DFT-r2SCAN run on AgGa2Mg3 (space group P4/mmm, tetragonal) finished: hyperbolic bandwidth = 0.00 eV, average interband contribution to Im(ε) in the 800–2500 nm range = 46
DFT-r2SCAN run on AuPt2Si4 (space group R-3m, rhombohedral) finished: hyperbolic bandwidth = 0.00 eV, average interband contribution to Im(ε) in the 800–2500 nm range = 27
DFT-r2SCAN run on GaInPt (space group Pnma, orthorhombic) finished: hyperbolic bandwidth = 0.00 eV, average interband contribution to Im(ε) in the 800–2500 nm range = 24
DFT-r2SCAN run on Ag2LaZn4 (space group I4/mmm, tetragonal) finished: hyperbolic bandwidth = 0.00 eV, average interband contribution to Im(ε) in the 800–2500 nm range = 34
DFT-r2SCAN run on Sc3Hf4N8 (space group C2/m) finished: hyperbolic bandwidth = 0.15 eV, average interband contribution to Im(ε) in the 800–2500 nm range = 0.26
DFT-r2SCAN run on Au2ScZn (space group P4/mmm, tetragonal) finished: hyperbolic bandwidth = 0.00 eV, average interband contribution to Im(ε) in the 800–2500 nm range = 35
DFT-r2SCAN run on ScPt2Zn4 (space group P42/mnm) finished: hyperbolic bandwidth = 0.00 eV, average interband contribution to Im(ε) in the 800–2500 nm range = 40
DFT-r2SCAN run on LaMg3Pt2 (space group Immm, orthorhombic) finished: hyperbolic bandwidth = 0.00 eV, average interband contribution to Im(ε) in the 800–2500 nm range = 50
DFT-r2SCAN run on GaGe3Ni4 (space group Pmc2_1, orthorhombic) finished: hyperbolic bandwidth = 0.00 eV, average interband contribution to Im(ε) in the 800–2500 nm range = 34
DFT-r2SCAN run on LaMg9Pt2 (space group I4_1/amd, tetragonal) finished: hyperbolic bandwidth = 0.00 eV, average interband contribution to Im(ε) in the 800–2500 nm range = 54
DFT-r2SCAN run on MgN4ScTa2 (space group P2/m, monoclinic) finished: hyperbolic bandwidth = 1.08 eV, average interband contribution to Im(ε) in the 800–2500 nm range = 8.2
DFT-r2SCAN run on Y5AuSe4 (space group I4/m) finished: hyperbolic bandwidth = 0.00 eV, average interband contribution to Im(ε) in the 800–2500 nm range = 27